DFT results

## NaH3Se2O6 (P2_1/c)
r2SCAN meta-GGA results
cohesive energy: 3.58 eV/atom